First-principles data

At the GFN1-xTB (tight binding) level, Al4PAs3 in C2/m shows a conventional cell volume (16 atoms) of 266.1 Å³.